Computed values

[r2SCAN] orthorhombic N2PdPtSr2 (space group Pmmm, No. 47): Fermi-level density of states = 0.37 per eV per atom
[r2SCAN] monoclinic Ca3N6Sc2Ta (space group C2/m, No. 12): Fermi-level density of states = 0.39 per eV per atom
[r2SCAN] tetragonal Ga4InLa2Pd3 (space group P-4m2, No. 115): Fermi-level density of states = 0.51 per eV per atom
[r2SCAN] orthorhombic GePd2Zr (space group Cmcm, No. 63): Fermi-level density of states = 0.61 per eV per atom
[r2SCAN] tetragonal BaGe2Ni2 (space group I4/mmm, No. 139): Fermi-level density of states = 0.52 per eV per atom
[r2SCAN] hexagonal Au3Mn (space group P6_3/mmc, No. 194): Fermi-level density of states = 0.36 per eV per atom
[r2SCAN] tetragonal AgGa2Pt9 (space group P4/mmm, No. 123): Fermi-level density of states = 0.94 per eV per atom
[r2SCAN] La2WN3 (space group Immm): Fermi-level density of states = 0.38 per eV per atom
[r2SCAN] trigonal Mn8Ru3W (space group P3m1, No. 156): Fermi-level density of states = 0.79 per eV per atom
[r2SCAN] CrAl10 (space group Fd-3m): Fermi-level density of states = 0.40 per eV per atom
[r2SCAN] HoNi4B (space group P6/mmm): Fermi-level density of states = 0.37 per eV per atom
[r2SCAN] hexagonal Al2Ni3Sc (space group P6/mmm, No. 191): Fermi-level density of states = 0.45 per eV per atom
[r2SCAN] ScTi2Ga4 (space group I4/mmm): Fermi-level density of states = 0.49 per eV per atom
[r2SCAN+rVV10] tetragonal Br7Cs3Tl2 (space group I4/mmm, No. 139): Fermi-level density of states = 0.18 per eV per atom
[r2SCAN+rVV10] tetragonal AsBaCa (space group I4/mmm, No. 139): Fermi-level density of states = 0.23 per eV per atom
[r2SCAN] Sc5AsP4 (space group I4/m): Fermi-level density of states = 0.10 per eV per atom
[r2SCAN] La4Pt3Cu (space group Pmm2): Fermi-level density of states = 0.81 per eV per atom
[r2SCAN] monoclinic LiO12Ru2Sr6 (space group C2/m, No. 12): Fermi-level density of states = 0.30 per eV per atom
[r2SCAN] ZrAuGa (space group P-6m2): Fermi-level density of states = 0.30 per eV per atom
[r2SCAN] tetragonal AuFePSr (space group P4/nmm, No. 129): Fermi-level density of states = 0.33 per eV per atom
[r2SCAN] rhombohedral molybdenum diboride: Fermi-level density of states = 0.30 per eV per atom
[r2SCAN] Pt3Cu4Zn (space group Immm): Fermi-level density of states = 0.33 per eV per atom
[r2SCAN] orthorhombic Ag9Ca11Pd4 (space group Cmmm, No. 65): Fermi-level density of states = 0.39 per eV per atom
[r2SCAN] tetragonal CCo2InNi (space group P4/mmm, No. 123): Fermi-level density of states = 0.55 per eV per atom